Calculated properties

Sn16OTe15 (Im-3m) by HSEsol → net magnetic moment μ 0.0 μ_B/atom